Simulation summary

Calculations on D019 Ti3Al with PBE yield a volume of the unit cell (8 atoms) of 133.3 Å³.
Calculations on Pt3InSb (P-6m2) with vdW-DF3-opt1 yield a volume of the unit cell (Z = 1) of 95.94 Å³.
With r²SCAN, we obtain for SrSiAs2 (I-42d, no. 122) a volume of the unit cell (16 atoms) of 407.7 Å³.
Calculations on Cr2Ir3B4 (Cmmm) with r²SCAN yield a volume of the unit cell of 185.2 Å³ and a number of formula units Z of 2.
Calculations on Ba3Bi2 (P-3m1, no. 164) with PBEsol yield a volume of the unit cell of 223.4 Å³ and a number of formula units Z of 1.
Calculations on RbTaO3 (P4mm, no. 99) with r²SCAN yield a volume of the unit cell of 81.15 Å³, a number of formula units Z of 1 and a volume per atom of 16.23 Å³.
With r²SCAN, we obtain for Na2HfF6 (P-1, no. 2) a volume of the unit cell of 230.0 Å³ and a number of formula units Z of 2.
With LDA, we obtain for RuCo2GeSi2 (P4mm, no. 99) (remark: doubtful) a volume of the unit cell (Z = 1) of 67.98 Å³.
Calculations on Li8Te2SeS (I4/mmm, no. 139) with r²SCAN yield a volume of the unit cell of 474.0 Å³, a number of formula units Z of 2 and a volume per atom of 19.75 Å³.
Calculations on GaN (R-3m, no. 166) with r²SCAN yield a volume of the unit cell (hexagonal axes, Z = 6) of 143.9 Å³.
With PBE, we obtain for Co4SiGe3 (R3) a volume of the unit cell (hexagonal axes, 24 atoms) of 289.0 Å³.
With r²SCAN, we obtain for GdGa18B5N24 (P1) a volume of the unit cell of 515.0 Å³ and a number of formula units Z of 1.
Calculations on ScTiPtGa (P4mm, no. 99) with HSE12 yield a volume of the unit cell (4 atoms) of 66.36 Å³.
With r²SCAN+U, we obtain for FeThI5Br (C2/m, no. 12) a volume of the unit cell of 1488 Å³, a number of formula units Z of 4 and a volume per atom of 46.51 Å³.
With PBE+D3(BJ), we obtain for TiSSe (P3m1, no. 156) a volume of the unit cell of 57.96 Å³ and a number of formula units Z of 1.
Calculations on FeOCl-type ZrNBr with rVV10 yield a volume of the unit cell of 130.7 Å³ and a number of formula units Z of 2.
With r²SCAN, we obtain for SnZn6S7 (R3m) a volume of the unit cell (hexagonal axes, Z = 3) of 881.6 Å³ and a volume per atom of 20.99 Å³.
With r²SCAN+rVV10, we obtain for Ti3TaSe6Te2 (P2/m, no. 10) a volume of the unit cell of 280.9 Å³ and a number of atoms in the cell of 12.
Calculations on Cu2InScO4 (P-3m1) with r²SCAN+D3(BJ) yield a volume of the unit cell (Z = 1) of 104.3 Å³.
With PBEsol, we obtain for Ga2Al2N3As (P3m1, no. 156) a volume of the unit cell of 105.5 Å³, a number of atoms in the cell of 8 and a volume per atom of 13.19 Å³.
With r²SCAN, we obtain for Ir4Co (R-3m, no. 166) a volume of the unit cell (hexagonal axes) of 204.9 Å³ and a number of atoms in the cell of 15.
Calculations on Ga2Al3B3As8 (P-6m2, no. 187) with rev-vdW-DF2 yield a volume of the unit cell (Z = 1) of 344.8 Å³ and a volume per atom of 21.55 Å³.
With PET-OMAD-S (machine-learned potential), we obtain for CaSn2S3 (I4/mmm) a volume of the unit cell of 280.7 Å³ and a number of formula units Z of 2.
Calculations on SrEuTcH6 (F-43m, no. 216) with r²SCAN yield a volume of the unit cell (36 atoms) of 430.9 Å³ and a volume per atom of 11.97 Å³.
Calculations on Li5Cr3O8 (P43212) with r²SCAN+U yield a volume of the unit cell (Z = 4) of 540.8 Å³ and a volume per atom of 8.450 Å³.
With r²SCAN+rVV10, we obtain for Y5Sb4Te (I4/m, no. 87) a volume of the unit cell (Z = 2) of 588.6 Å³.
With r²SCAN, we obtain for Ag2HgGeSe2S2 (C2, no. 5) a volume of the unit cell of 397.1 Å³ and a number of atoms in the cell of 16.
Calculations on Sc4BiSb3Se4 (I4mm, no. 107) with HSE06 yield a volume of the unit cell of 582.3 Å³ and a number of atoms in the cell of 24.
With r²SCAN, we obtain for K2Ca2OsO6 (C2/m) a volume of the unit cell (22 atoms) of 349.6 Å³.
Calculations on TiN (P-62m, no. 189) with WC yield a volume of the unit cell (Z = 3) of 62.32 Å³.
With PBE+D3(BJ), we obtain for 2H β-GaSe a volume of the unit cell of 196.2 Å³, a number of atoms in the cell of 8 and a volume per atom of 24.52 Å³.
With r²SCAN, we obtain for SrTaH7 (P21/m, no. 11) a volume of the unit cell (Z = 2) of 178.1 Å³ and a volume per atom of 9.896 Å³.